| compound | symmetry | method | remark | net magnetization [μB/atom] |
|---|---|---|---|---|
| tetragonal CoIr4P3Y2 | P-4m2 | r²SCAN | - | 0.00 |
| monoclinic NaNpRb2Se4 | P2/m | r2SCAN+rVV10 | - | 0.00 |
| monoclinic CrFeO9PRbTlV | C2/m | r2SCAN+U | the magnetic order is undecided | 0.13 |
| orthorhombic Au2O5Ru | Imma | r²SCAN | - | 0.00 |
| orthorhombic Li3N4Ni4Sr3 | Immm | r²SCAN | the magnetic order is undecided | 0.04 |
| Ta4CrMn | P4/mmm | r²SCAN | - | 0.04 |
| α-O5SV | P4/n | r2SCAN+U | the magnetic order is undecided | 0.14 |
| tetragonal AgHf4Zn | P4/mmm | r²SCAN | - | 0.00 |
| hexagonal La7Ni3 | P63mc | r²SCAN | - | 0.00 |
| monoclinic Br3F3Tc2 | P2/c | r2SCAN+rVV10 | - | 0.00 |
| PtCo2Pd | P3m1 | rMS-RPBEl | - | 1.09 |
| orthorhombic Ir2ScTi2 | Cmcm | r²SCAN | - | 0.09 |